Task: estimate the r2SCAN+rVV10 with HSE06 band edges result for F_Se in Zn₂SnSe₄ (No. 82).
Answer: zero-phonon energy for hole capture at a centre of charge 0 0.94 eV, structural relaxation energy after a defect of charge 0 captures a hole 0.67 eV, average vibrational quantum for hole capture by a center of charge 0 11 meV, Huang–Rhys factor S (lower bound, hole capture, q = 0) 59.2 and classical NMP hole-capture barrier (initial charge state 0) 0.03 eV

Task: estimate the DFT-r2SCAN result for TiMoAl2 (P4/mmm).
Answer: absolute value of the nuclear quadrupole coupling constant of molybdenum 1.10 MHz, highest Mo NQR frequency 0.330 MHz, principal EFG component Vzz at the Al site -2.37 ×10²¹ V/m², asymmetry parameter of the electric field gradient at Al 0.03, absolute value of the nuclear quadrupole coupling constant of aluminum 8.42 MHz and highest Al NQR frequency 2.53 MHz

Task: estimate the r2SCAN+rVV10 result for the 119Sn Mössbauer spectrum of Ba4SnS5 (I4).
Answer: Sn Mössbauer isomer shift with respect to CaSnO₃ or SnO₂ 3.59 mm/s, Sn quadrupole splitting 1.74 mm/s, principal EFG component Vzz at the Sn site -21.0 ×10²¹ V/m² and asymmetry parameter of the electric field gradient at Sn 0.00

Task: estimate the DFT-r2SCAN result for WRhPt (No. 44).
Answer: orbital-resolved DOS at EF for W 5d (eV⁻¹ per W atom) 0.63, orbital-resolved DOS at EF for Rh 4d (eV⁻¹ per Rh atom) 0.48 and orbital-resolved DOS at EF for Pt 5d (eV⁻¹ per Pt atom) 0.30

Task: estimate the r2SCAN+rVV10 result for K₂TcI₄Br₂ (No. 12).
Answer: energy separation to the next valence band of the same spin 0.19 eV

Task: estimate the DFT-r2SCAN result for CuAu-type InGaP₂ (300 K).
Answer: lattice thermal conductivity 59 W/(m K), κL (isotopically pure) 61 W/(m K), κL at 100 nm grain size 15 W/(m K), lattice thermal diffusivity αL 37 mm²/s, heat capacity at constant volume (Cv) 1.61 MJ/(m³ K) and anharmonic phonon line width in % of frequency (heat-capacity-weighted average) 0.30

Q: What does MACE-MPA-0 (machine-learned potential) give for Mn₃Fe₃Ga₂ (No. 47) (remark: without LO-TO splitting)?
A: The highest phonon wavenumber at q = 0 (without LO–TO splitting) is 234 cm^-1.

Task: estimate the DFT-r2SCAN result for Ba₄Ag₃Te (No. 6).
Answer: unscreened plasma frequency 1.75 eV, Fermi velocity vF (rms) 2.59 ×10⁵ m/s, product of electrical resistivity ρ and carrier mean free path λ 44.5 ×10⁻¹⁶ Ω m², lowest free-carrier plasma energy 1.50 eV, largest intraband plasma frequency 2.04 eV and electrical resistivity times electron mean free path (ρ·λ) for transport along the best axis 34.3 ×10⁻¹⁶ Ω m²

Task: estimate the DFT-HSE06 result for PbSn₂S₂Se (No. 36).
Answer: calculated band-gap energy 1.13 eV

Task: estimate the DFT-r2SCAN result for RbK₂GdF₆ (No. 12).
Answer: effective valence band density of states (300 K) 2.4e+21 per cm³, energy separation to the next valence band of the same spin 0.00 eV and energy separation between the spin-up and spin-down valence-band maxima 0.78 eV

Task: estimate the DFT-r2SCAN result for Tc₃Ru (No. 221).
Answer: mass density 11.65 g/cm^3, decomposition energy ΔEd (compound minus competing phases) 97 meV atom⁻¹, E_coh per atom 6.22 eV per atom and electronic DOS g(EF) 0.96 per eV per atom

Q: What does DFT-r2SCAN give for C in place of Si at the interface of Ag(111) on Si(111) (1.95×10¹⁴ per cm²) (remark: an idealized interface; this method failed its lab check)?
A: The segregation energy relative to bulk silicon is -0.14 eV and the change in the conduction-band Schottky barrier with dopant segregation (doped − undoped) is -0.06 eV.

Q: What does DFT-r2SCAN give for Ba3CdPtO6 (R-3c)?
A: The formation energy relative to the convex hull is 0.0 meV atom⁻¹, the E_coh per atom is 4.87 eV per atom, the mass density is 7.63 g/cm^3 and the E_form (SOC) is -2.157 eV per atom.

Task: estimate the DFT-r2SCAN result for β-PtO₂(110) surface (No. 58) (terminated by O over O and 2 Pt, from the bulk band edges).
Answer: surface electron affinity (EA) 6.66 eV

Task: estimate the rev-vdW-DF2 result for InZrS3 (P-3m1).
Answer: magnetic moment 0.00 μB per atom

Q: What does r2SCAN+rVV10 give for Sr₂GaSiP (No. 11) (300 K)?
A: The median velocity of phonons carrying heat along the best-conducting direction is 1.9 km/s and the τ_median of heat carriers along the axis of largest κ is 8.9 ps.